First-principles data

Task: estimate the dielectric-dependent PBE0 result for amorphous In0.6Sr0.4O1.3 on 4H-SiC (remark: a learned potential made the glass).
Answer: calculated dielectric film band gap (E$_{g}$) 3.508 eV

Task: estimate the r2SCAN + spin-orbit coupling result for Sn2S3 (space group P21/m) (remark: The undoped crystal's own electrons and holes change the coefficient by 10 μV/K or more up to 10¹⁸ per cm³ at 600 K and up to 10¹⁹ at 900 K, and the second set's often at heavier doping and lower temperature too. Those values, of which some even have their sign reversed, hang on the gap, and on giving electrons and holes the same relaxation time. r2SCAN usually makes a gap too narrow. HSE06 gives these bands a gap of 0.95 eV).
Answer: undoped Seebeck coefficient along the third-best conducting direction at room temperature -1018 μV/K, undoped Seebeck coefficient along the third-best conducting direction at 600 K -593 μV/K and undoped Seebeck coefficient along the third-best conducting direction at 900 K -391 μV/K

Task: estimate the r2SCAN+rVV10 result for Si$_{2}$Se (space group P2$_{1}$2$_{1}$2).
Answer: incompressibility 37 GPa

Q: What does r2SCAN+rVV10 shifted to the HSE06 gap give for Sc$_{2}$Te$_{3}$ (space group R$\bar{3}$c)?
A: The calculated onset–gap separation (E$_{onset}$ − E$_{gap}$) is 0.20 eV, the absorption threshold for vertical transitions at α = 10 μm⁻¹ is 1.81 eV, the linear absorption coefficient (direct transitions, 589 nm) is 32 per μm and the maximum theoretical PV efficiency for a 0.5-micrometer-thick absorber (direct absorption only) is 25.8 %.

Q: What does r2SCAN give for Hf4TiCu (space group P4/mmm)?
A: The average partial charge on hafnium by Bader partitioning is 0.26 e, the average partial charge on titanium by Bader partitioning is 0.19 e and the average partial charge on copper by Bader partitioning is -1.23 e.

Q: What does r2SCAN give for a neutral missing Se atom (V$_\text{Se}$) in Sc$_{2}$SiSe (space group Cmcm) (Se-rich)?
A: The formation energy of the unrelaxed defect is 4.44 eV and the change in net magnetisation is 0.0 Bohr magnetons.

Q: What does r2SCAN give for YGdH$_{2}$O$_{2}$ (space group Pmc2$_{1}$) (remark: without scattering by spins)?
A: The r2SCAN phonon thermal conductivity in the a direction at room temperature from Boltzmann transport theory is 16.90 W/(m K), the phonon thermal conductivity along b at room temperature from r²SCAN Boltzmann transport calculations is 13.30 W/(m K), the c-axis lattice thermal conductivity at room temperature from the Boltzmann transport equation with r2SCAN is 15.97 W/(m K), the isotropic average of the lattice thermal conductivity tensor at room temperature without isotopic disorder (phonon Boltzmann equation, r2SCAN meta-GGA) is 15.55 W/(m K) and the r2SCAN Boltzmann-transport lattice thermal conductivity κ$_{l}$ along the best-conducting direction at room temperature is 16.90 W/(m K).

Task: estimate the r2SCAN result for the 155Gd Mössbauer effect in CuGd$_{2}$O$_{4}$ (space group Cmce).
Answer: δ(Gd) relative to the SmPd$_{3}$ source 0.51 mm/s, Gd quadrupole coupling constant -2.87 mm/s, electric field gradient (EFG) V$_{zz}$ at gadolinium nuclei -6.53 ×10²¹ V/m² and asymmetry parameter η of the Gd EFG tensor 0.84

Q: What does r2SCAN+rVV10 give for Ga$_{2}$SrSe$_{2}$S$_{2}$ (space group Cccm)?
A: The frequency of the highest phonon mode is 383 cm⁻¹, the average phonon frequency ⟨ω⟩ is 178 cm⁻¹, the Debye temperature from the first moment of the phonon density of states is 342 K, the largest gap in the phonon spectrum is 19 cm⁻¹, the ZPE is 33.2 meV per atom and the constant-volume specific heat (Cv, 298 K) is 0.360 J g⁻¹ K⁻¹.

Task: estimate the r2SCAN+rVV10 result for Zr2CoSi2 (space group C2/m) (+1.6% uniaxial strain along [010], other dimensions held).
Answer: calculated band gap 0.00 eV

Q: What does r2SCAN+U give for Ti$_{5}$Li$_{7}$O$_{12}$ (space group P1)?
A: The hole band mass in a direction inclined at 4° to [100] is 2.5 mₑ and the effective mass of holes at 10° to the ac-plane normal is 2.8 mₑ.

Task: estimate the PBEsol+DMFT result for MoVPt2Se8 (space group P2).
Answer: max. long-lived d moment (PM state) 0.972 Bohr magnetons, instantaneous d-shell moment (maximum over sites) 2.039 Bohr magnetons and quasiparticle mass renormalization 1.923

Q: What does r2SCAN give for Au$_{2}$MgF$_{12}$ (space group C2/c)?
A: The nearest-neighbour Au–F distance is 1.88 angstrom and the nearest-neighbour Mg–F distance is 2.01 angstrom.

Task: estimate the r2SCAN+U result for Ni$_{3}$Ag$_{4}$Sb$_{2}$O$_{10}$ (space group C2/m) (at 600 K).
Answer: κ$_{L}$,a 4.9 W/(m K), κ$_{lat}$ (b axis) 4.6 W/(m K) and κ$_{lat}$ (c axis) 8.5 W/(m K)

Q: What does vdW-DF give for Zn$_{4}$PbS$_{5}$ (space group I4/mmm)?
A: The atomic volume is 20.5 Å³/atom.

Task: estimate the HSE06 + spin-orbit coupling result for holes in In2SiF6 (space group Fmmm).
Answer: Seebeck coefficient S at T = 900 K and doping concentration 1e+18 cm⁻³ 654 μV/K, Seebeck coefficient S at T = 900 K and doping concentration 1e+19 cm⁻³ 456 μV/K, Seebeck coefficient S at T = 900 K and doping concentration 1e+20 cm⁻³ 261 μV/K and Seebeck coefficient S at T = 900 K and doping concentration 1e+21 cm⁻³ 94 μV/K